First-principles data

When Ga2InBaGe (No. 44) is calculated with r2SCAN, the interband ε2 at 0.5 eV is 39, the interband ε2 at 0.75 eV is 44, the interband ε2 at 1 eV is 28, the interband ε2 at 1.25 eV is 25, the interband ε2 at 1.5 eV is 26 and the interband ε2 at 2 eV is 28.
We ran r2SCAN on NiMoP2 (No. 62) and found that its interband ε2 at 0.5 eV is 49, its interband ε2 at 0.75 eV is 42, its interband ε2 at 1 eV is 32, its interband ε2 at 1.25 eV is 24, its interband ε2 at 1.5 eV is 21 and its interband ε2 at 2 eV is 21.
We ran r2SCAN on Sr3Mg7Ge4 (C2/m) and found that its interband ε2 at 3 eV is 18 and its interband ε2 at 5 eV is 4.7.
We ran r2SCAN on YCuSi (I41md) and found that its interband ε2 at 3 eV is 6.0 and its interband ε2 at 5 eV is 9.7.
We ran r2SCAN on Sr2Ru7B8 (P42/m) and found that its interband ε2 at 0.5 eV is 35, its interband ε2 at 0.75 eV is 18, its interband ε2 at 1 eV is 16, its interband ε2 at 1.25 eV is 17, its interband ε2 at 1.5 eV is 16 and its interband ε2 at 2 eV is 20.
When Pd8YBaB2 (No. 191) is calculated with r2SCAN, the interband ε2 at 0.5 eV is 61, the interband ε2 at 0.75 eV is 63, the interband ε2 at 1 eV is 36, the interband ε2 at 1.25 eV is 26, the interband ε2 at 1.5 eV is 20 and the interband ε2 at 2 eV is 22.
We ran r²SCAN+rVV10 on FrHPo (No. 38) and found that its interband ε2 at 3 eV is 0.20 and its interband ε2 at 5 eV is 4.0.
When Y3InN2 (P63/mmc) is calculated with r2SCAN, the interband ε2 at 3 eV is 5.9 and the interband ε2 at 5 eV is 7.3.